Simulation summary

cubic intermetallic LiNbIrAl [No. 216] by DFT (r2SCAN) → conventional cell volume 231.4 Å³, number of atoms in the cell 16
orthorhombic-I O2Zr [No. 61] by BEEF-vdW → unit cell volume (24 atoms) 278.0 Å³
rhombohedral intermetallic Ba3Ni7Al2 [No. 166] by DFT (r2SCAN) → volume of the unit cell (hexagonal axes, 36 atoms) 675.7 Å³
cubic Hg4S3Se [No. 215] by DFT (LDA) → conventional cell volume 204.7 Å³, number of formula units Z 1